orthorhombic HfNbO4 in #59 was studied in PW91, where its volume of the conventional unit cell (Z = 2) equals 132.3 Å³.

tetragonal BaZrPt in #129 was studied in HISS+SOC, where its volume of the conventional unit cell (Z = 2) equals 173.6 Å³.

Within DFT-PBE, InCu3O2 in R-3m is found to have a volume of the conventional unit cell (hexagonal axes) of 299.7 Å³ and a number of atoms in the cell of 18.

Within DFT-r2SCAN, orthorhombic-I zirconium(IV) oxide is found to have a volume of the conventional unit cell of 271.2 Å³ and a number of atoms in the cell of 24.

monoclinic K3BiBr3Cl3 in #7 was studied in r2SCAN+rVV10, where its volume of the conventional unit cell (Z = 2) equals 659.2 Å³.

orthorhombic MoRu7 in #35 was studied in rMS-RPBEl, where its volume of the conventional unit cell equals 219.5 Å³ and its number of formula units Z equals 2.

Within DFT-HSE06, CsRb4F5 in C2/m is found to have a volume of the conventional unit cell of 479.7 Å³ and a number of formula units Z of 2.

CdI2-type zirconium(IV) telluride was studied in r2SCAN+rVV10, where its volume of the conventional unit cell (Z = 1) equals 92.73 Å³.

Within DFT-PBE, trigonal CdZnSe2 in #156 is found to have a volume of the conventional unit cell of 106.0 Å³ and a number of formula units Z of 1.

Within r2SCAN+D3(BJ), triclinic C18H16Cl2N4O2Se2 in #2 is found to have a volume of the conventional unit cell of 481.2 Å³ and a number of formula units Z of 1.

tetragonal HfAsSb in #129 was studied in DFT-HSE06, where its volume of the conventional unit cell (6 atoms) equals 131.6 Å³.

Within SevenNet-0 (machine-learned potential), trigonal B3GaP4 in #156 is found to have a volume of the conventional unit cell of 108.0 Å³, a number of formula units Z of 1 and a volume per atom of 13.50 Å³.

Hf3S5Te in R3 was studied in rVV10, where its volume of the conventional unit cell (hexagonal axes, 27 atoms) equals 667.8 Å³.

tetragonal Cu8Zn in #139 was studied in DFT-r2SCAN, where its volume of the conventional unit cell (Z = 2) equals 209.7 Å³.

monoclinic Bi2Sb2STe5 in #12 was studied in MACE-MPA-0+D3(BJ) (machine-learned potential), where its volume of the conventional unit cell (20 atoms) equals 631.9 Å³ and its volume per atom equals 31.60 Å³.

orthorhombic LiFeVO4 in #63 was studied in PBE+U, where its volume of the conventional unit cell equals 322.6 Å³ and its number of atoms in the cell equals 28.